According to rVV10, trigonal TaZrS₃Te (P3m1) has a unit cell volume of 139.9 Å³ and a number of formula units Z of 1. At the r²SCAN level, monoclinic gallium(III) sulfide (C2/c) shows a unit cell volume (Z = 4) of 454.4 Å³. At the r²SCAN level, orthorhombic Sr₂CuPuS₅ (Cmc2₁) shows a unit cell volume of 846.4 Å³ and a number of formula units Z of 4. According to GGA-PBE, bcc iron (Im3̄m) has a unit cell volume (2 atoms) of 22.72 Å³. At the r²SCAN level, ScNiRuIn (Pmmm) shows a unit cell volume (Z = 1) of 62.68 Å³. At the r²SCAN level, monoclinic VCu₃P₂ (P2₁) shows a unit cell volume of 615.8 Å³ and a number of atoms in the cell of 48. According to MACE-MPA-0 (machine-learned potential), trigonal LiScSTe (P3m1) has a unit cell volume (Z = 1) of 96.86 Å³. At the PET-OMAD-S (machine-learned potential) level, tetragonal Au₂AgIn₂Sn (P4̄m2) shows a unit cell volume of 135.5 Å³ and a number of formula units Z of 1. According to r2SCAN+rVV10, trigonal Ti₃S₂Br₆ (P3̄m1) has a unit cell volume (Z = 1) of 269.3 Å³. According to r2SCAN+D3(BJ), rhombohedral YZn₂SbO₆ (R3) has a unit cell volume (hexagonal axes) of 353.3 Å³ and a number of formula units Z of 3. According to r²SCAN, rhombohedral Rb₂Sn(SeO₄)₂ (R3̄m) has a unit cell volume (hexagonal axes, Z = 3) of 628.3 Å³ and a volume per atom of 16.11 Å³. According to r²SCAN, In4Sn (C2/m) has a unit cell volume (10 atoms) of 266.7 Å³.